compound & space group & functional & remark & mean altermagnetic spin-splitting energy calculated with the HSE06 hybrid functional [eV] \\
\hline
CuMnTeO6 & Pna2_1 & DFT-HSE06 & - & 0.015 \\
K6CuSi2O8 & P-1 & a test of r2SCAN+rVV10's magnetic order (no splitting calculated) & not an altermagnet & 0.000 \\
GdBiO3 & Pnma & a study of an altermagnet's splitting in HSE06 (with r2SCAN's k-mesh correction) & from a coarse k-mesh & 0.004 \\
potassium tetrafluoroferrate(III) & Pnma & a test of r2SCAN+U's magnetic order (no splitting calculated) & - & 0.000 \\
CuSeO4 & Pnma & DFT-HSE06 & - & 0.020 \\
NiMn4O8 & C2/m & a test of r2SCAN+U's magnetic order (no splitting calculated) & not an altermagnet & 0.000 \\
cryolite-type sodium hexafluoronickelate(III) & - & a test of r2SCAN's magnetic order (no splitting calculated) & - & 0.000 \\